Simulation summary

We ran r²SCAN on Sr2ZrOsO6 (space group C2/m, monoclinic) and found that its magnetic moment per formula unit is 2.0 μB.
When Th3P4-type La3Se4 is calculated with HSE, the magnetic moment is 0.00 μB/formula unit.
When Al3BO6 (space group Pnma, orthorhombic) is calculated with r²SCAN, the magnetic moment is 0.00 μB per formula unit.
When K4AgBiTe (space group R3m, rhombohedral) is calculated with r²SCAN+rVV10, the magnetic moment is 0.00 μB per formula unit.
When orthorhombic Li3CrF6 is calculated with r²SCAN+U (remark: the magnetic order is undecided), the total spin moment is 0.00 μB/formula unit.
We ran r²SCAN on Ti2Cu2GeSi (space group P4/nmm, tetragonal) and found that its net moment is 0.00 μB/formula unit.
We ran r²SCANh on Mg7Hg8ZnO16 (space group C2/m, monoclinic) and found that its magnetic moment per formula unit is 0.00 μB.
When Li7UO6 (space group R3, rhombohedral) is calculated with r²SCAN+U, the net moment is 1.00 μB/formula unit.